{"formula": "Ba4Ge3O10", "sg": "C2/c", "xc": "r2SCAN meta-GGA", "cell volume [Å³]": 2293, "number of formula units Z": 8}
{"formula": "Cd4Cu2S5O", "sg": "C2/m", "xc": "r2SCAN meta-GGA", "remark": "doubtful: it relaxed to a cell whose proportions differ from the given one's by over 8%", "volume of the conventional unit cell [Å³]": 448.1, "number of formula units Z": 2}
{"formula": "Ni2NCl", "sg": "P-4m2", "xc": "GGA-PBEsol", "cell volume V [Å³]": 49.70, "number of atoms in the cell": 4, "volume per atom [Å³]": 12.43}
{"formula": "Ti2In5", "sg": "P4/mbm", "xc": "r2SCAN meta-GGA", "volume of the conventional unit cell [Å³]": 301.8, "number of formula units Z": 2, "volume per atom [Å³]": 21.56}
{"formula": "LaPt2Au", "sg": "P4/mmm", "xc": "r²SCAN+D3(BJ)-ATM+SOC", "unit-cell volume [Å³]": 77.17, "number of atoms in the cell": 4}
{"formula": "HgMoO4", "sg": "I41/a", "xc": "rVV10", "cell volume V (Z = 4) [Å³]": 323.6}
{"formula": "Y2RuO7", "sg": "C2/m", "xc": "r²SCAN+rVV10", "unit cell volume (Z = 8) [Å³]": 1095, "volume per atom [Å³]": 13.69}
{"formula": "NaSr2Al(CN2)4", "sg": "Pban", "xc": "HSEsol", "conventional cell volume (Z = 2) [Å³]": 419.5, "volume per atom [Å³]": 13.11}
{"formula": "Cu3FeSe4", "sg": "P-43m", "xc": "r2SCAN meta-GGA", "volume of the conventional unit cell (8 atoms) [Å³]": 168.9}
{"formula": "Ti3Al3C5", "sg": "P63/mmc", "xc": "GGA-PBEsol", "cell volume V [Å³]": 232.1, "number of formula units Z": 2}
{"formula": "Hf3SnO8", "sg": "P2/c", "xc": "r2SCAN meta-GGA", "unit cell volume [Å³]": 291.6, "number of formula units Z": 2}
{"formula": "Ag2GeS2Te", "sg": "Imm2", "xc": "GGA-PBEsol", "conventional cell volume (12 atoms) [Å³]": 292.3}
{"formula": "Nb2ReAu", "sg": "P4/nmm", "xc": "r2SCAN meta-GGA", "cell volume V (8 atoms) [Å³]": 135.4, "volume per atom [Å³]": 16.93}
{"formula": "BaPtGe3", "sg": "Fmm2", "xc": "MACE-MPA-0 (machine-learned potential)", "unit cell volume [Å³]": 444.6, "number of atoms in the cell": 20}
{"formula": "HfTa3P2", "sg": "I4mm", "xc": "r²SCAN+SOC", "cell volume V [Å³]": 196.3, "number of formula units Z": 2}
{"formula": "Zr2I3Br3", "sg": "P-62m", "xc": "r2SCAN meta-GGA", "unit-cell volume [Å³]": 309.5, "number of formula units Z": 1}